* tetragonal FePb2 in I4/mcm, No. 140: r2SCAN meta-GGA volume of the conventional unit cell (Z = 4) 275.2 Å³
* hexagonal LuZn3N3 in P6_3/mmc, No. 194: HSE06 hybrid DFT cell volume V 169.1 Å³, number of formula units Z 2
* hexagonal LuAP in P6_3/mmc, No. 194: PET-OMAD-S (machine-learned potential) (remark: doubtful: it relaxed to a cell whose proportions differ from the given one's by over 8%) conventional cell volume (Z = 2) 112.8 Å³
* tetragonal potassium tetrafluoromanganate(II) in I4/mmm, No. 139: r2SCAN+U+rVV10 unit-cell volume (Z = 2) 226.1 Å³
* rhombohedral Hg2SeTe in R3m, No. 160: DFT (PBE) volume of the conventional unit cell (hexagonal axes, 12 atoms) 405.6 Å³
* Mg2CdZnTe4 in I-42m: DFT (PBEsol) volume of the conventional unit cell (32 atoms) 1029 Å³
* rhombohedral Hf6SnC in R-3, No. 148: r2SCAN meta-GGA cell volume (hexagonal axes, Z = 3) 479.9 Å³
* orthorhombic nickel disilicide in Pnnm, No. 58: MACE-MPA-0 (machine-learned potential) cell volume (Z = 2) 82.77 Å³, volume per atom 13.79 Å³
* BaAgMnV2O8 in Cm: r2SCAN+U volume of the conventional unit cell 378.3 Å³, number of atoms in the cell 26, volume per atom 14.55 Å³
* tetragonal Cd3Pt4Ag in I4/mmm, No. 139: PET-OMAD-S (machine-learned potential) cell volume (Z = 2) 262.5 Å³
* monoclinic YInN2 in C2/m, No. 12: PET-OMAD-S (machine-learned potential) cell volume V (Z = 6) 323.9 Å³
* AuScSe2 in R-3m: r2SCAN+rVV10 unit-cell volume (hexagonal axes, 12 atoms) 307.1 Å³
* cubic Al3InN4 in P-43m, No. 215: N12 cell volume V 90.05 Å³, number of formula units Z 1
* cubic AgPd4Sn in F-43m, No. 216: r2SCAN meta-GGA cell volume V (Z = 4) 413.8 Å³
* trigonal NiAuIn2 in P-3m1, No. 164: r2SCAN+rVV10 volume of the unit cell 77.44 Å³, number of atoms in the cell 4, volume per atom 19.36 Å³
* orthorhombic CaMgSeS in Amm2, No. 38: TM cell volume (16 atoms) 376.4 Å³